VIBr3 (No. 31)
functional: r²SCAN+U+rVV10
ΔE_hull: 183 meV/atom
crystal density: 3.90 g cm⁻³
ΔE_f with SOC: -0.652 eV per atom

vertical HfSe2/PtS2 heterostructure of monolayers
functional: r²SCAN+rVV10
binding energy per unit area: 14.43 meV/Å²
van der Waals gap: 3.373 Å
interlayer dipole step: -0.018 eV

Ir4Ru4Fe (No. 139)
functional: DFT (r2SCAN)
color coordinate L*: 89
a* value: 0.00
color parameter b*: 2
metric chroma C*_ab: 2

RuAgF7 (No. 14)
functional: DFT (r2SCAN)
electron band mass: 2.60 m0

CuCa2Ba (No. 123)
functional: DFT (r2SCAN)
E_coh per atom: 2.48 eV per atom
crystal density: 3.27 g cm⁻³

alpha-SnO, In–N defect pair (In_Sn–N_O)
functional: hybrid DFT (HSE06)
association energy (In_Sn^{-1} + N_O^{-1} + 2 h⁺ → (In_Sn–N_O)^{0}, energy cost of separating the pair): 0.28 eV
association energy (In_Sn^{-1} + N_O^{-1} + h⁺ → (In_Sn–N_O)^{-1}, energy cost of separating the pair): 0.04 eV
association energy (In_Sn^{-1} + N_O^{-1} → (In_Sn–N_O)^{-2}, energy cost of separating the pair): -0.40 eV

BaSi2 (No. 191)
functional: SevenNet-0 (machine-learned potential)
lowest ω_opt(Γ) (< 0 if imaginary): -31.85 cm^-1

HfO2–crystalline Ti3TaC4 interface, with 7 O/nm² at the interface
functional: DFT (r2SCAN)
remark: a learned potential made the glass; this method failed its lab check
effective metal work function: 3.761 eV

Au4PdSr (No. 216)
functional: LAK
E_f: -0.46 eV per atom

YCa2Sr (No. 123)
functional: DFT (r2SCAN)
calculated electronic band gap: 0.00 eV

LaAg2Si2 (I4/mmm)
functional: DFT (r2SCAN)
Drude plasma frequency in the a direction: 4.4 eV
Drude plasma energy ħω_p in the c direction: 4.2 eV

TiSnSSe3, sheet
functional: DFT-PBEsol
E_f: -0.70 eV per atom